DFT results

compound & space group & theory & SOC-induced valence-band spin splitting [meV] & linear spin-splitting coefficient for holes [eV Å] & energy separation of the spin-split conduction bands [meV] & spin-splitting coefficient α for conduction electrons [eV Å] \\
\hline
K2Cu2HfS4 & C2/m & r²SCAN + SOC & 0.00 & 0.00 & 0.00 & 0.00 \\
LaTaN3 & C2/m & r²SCAN + SOC & 0.00 & 0.00 & 0.00 & 0.00 \\
RbK2CaI5 & Immm & r²SCAN + SOC & 0.00 & 0.00 & 0.00 & 0.00 \\
C24H28F10N2O6 & P-1 & r²SCAN + SOC & 0.00 & 0.00 & 0.00 & 0.00 \\